Task: estimate the DFT-PBEsol result for Mg₂Zn₂Se₃Te (Pm, monoclinic).
Answer: cell volume V 205.3 Å³, number of formula units Z 1 and volume per atom 25.67 Å³

Task: estimate the DFT (r2SCAN) result for gadolinium stannate (Fd3̄m, cubic).
Answer: conventional cell volume 1152 Å³ and number of formula units Z 8